First-principles data

Q: What does DFT-PBEsol give for Al4Co8Sc3Zr in Pm-3m?
A: The volume of the conventional unit cell (16 atoms) is 208.2 Å³.

Task: estimate the DFT-r2SCAN result for Al4BAs5 in R3m.
Answer: cell volume (hexagonal axes) 634.2 Å³ and number of atoms in the cell 30

Q: What does DFT-r2SCAN give for CuAgBaS2 in Cmme?
A: The conventional cell volume (Z = 4) is 440.4 Å³ and the volume per atom is 22.02 Å³.

Q: What does r2SCAN+D4 give for La(OH)3·H2O in Cm?
A: The conventional cell volume (20 atoms) is 192.0 Å³.

Task: estimate the HSEsol result for Bi8Ga15RuP8 in P1.
Answer: unit cell volume (32 atoms) 782.4 Å³ and volume per atom 24.45 Å³

Q: What does DFT-PBEsol give for AgMgRbTe2 in I-4m2?
A: The cell volume V (10 atoms) is 307.6 Å³.

Q: What does rMS-RPBEl give for Ir2LiSi in Fm-3m?
A: The unit cell volume (Z = 4) is 191.8 Å³.

Q: What does DFT-PBEsol give for Al5TaTi4 in P2/m?
A: The conventional cell volume (10 atoms) is 158.8 Å³ and the volume per atom is 15.88 Å³.

Q: What does SevenNet-0 (machine-learned potential) give for Na4GeO3 in Cc?
A: The conventional cell volume (32 atoms) is 499.6 Å³.

Task: estimate the MACE-MPA-0 (machine-learned potential) result for SnSiO4 in Cmmm.
Answer: unit cell volume 122.6 Å³ and number of formula units Z 2

Q: What does DFT-PBEsol give for B2 HfRu in Pm-3m?
A: The cell volume V is 33.04 Å³ and the number of formula units Z is 1.

Task: estimate the DFT-PBEsol result for Ag8Ni in I4/mmm.
Answer: volume of the unit cell (18 atoms) 286.9 Å³

Q: What does DFT-r2SCAN give for NbCeO4I in C2/m?
A: The cell volume is 546.0 Å³ and the number of atoms in the cell is 28.

Task: estimate the DFT-r2SCAN result for CsClO4 in P4/nmm.
Answer: conventional cell volume (Z = 2) 221.6 Å³

Task: estimate the DFT-r2SCAN result for CuLaAsO in P4/nmm.
Answer: cell volume (8 atoms) 143.8 Å³ and volume per atom 17.98 Å³

Task: estimate the r2SCAN+rVV10 result for ZrBr4 in P2/c.
Answer: unit cell volume 321.2 Å³, number of formula units Z 2 and volume per atom 32.12 Å³

Task: estimate the DFT-r2SCAN result for Sc2BO2 in R-3m.
Answer: conventional cell volume (hexagonal axes, 30 atoms) 327.3 Å³

Task: estimate the r2SCAN+D3(BJ) result for Hf2TiS6 in C2/m.
Answer: volume of the conventional unit cell (18 atoms) 381.4 Å³ and volume per atom 21.19 Å³

Q: What does DFT-HSE06 give for Ag2GeBr4 in Cm?
A: The cell volume V is 408.7 Å³, the number of atoms in the cell is 14 and the volume per atom is 29.19 Å³.

Q: What does DFT-r2SCAN give for Zn2Fr3F8 in R-3m?
A: The conventional cell volume (hexagonal axes) is 842.0 Å³ and the number of atoms in the cell is 39.

Task: estimate the DFT-r2SCAN result for Mo4WNb3 in P4/mmm.
Answer: volume of the conventional unit cell (8 atoms) 131.4 Å³

Q: What does DFT-PBEsol give for ZrHf2CN2 in I4/mmm?
A: The unit-cell volume (Z = 2) is 141.6 Å³.

Task: estimate the DFT-r2SCAN result for Bi4Ba3O12 in Pmm2.
Answer: unit cell volume (19 atoms) 312.0 Å³

Task: estimate the PET-OMat-S (machine-learned potential) result for RhPtGe2 in Pmn21.
Answer: volume of the conventional unit cell (8 atoms) 129.2 Å³